Calculated properties

In1 P1 S1 Zn1 (R3m), (11$\bar{2}$3) slab by r2SCAN (remark: may be polar) → surface energy γ 0.76 J/m²
Al3 Cu1 Ti5 (P6$_3$/mcm), (10$\bar{1}$0) slab by r2SCAN → surface energy γ 1.83 J/m²
K1 La1 Na1 Nb1 O5 (P4/nmm), (001) slab by r2SCAN (remark: may be polar) → surface energy γ 1.40 J/m²
Cd2 I1 P1 (I$\bar{4}$2d), (110) slab by r²SCAN+rVV10 → surface energy γ 0.44 J/m²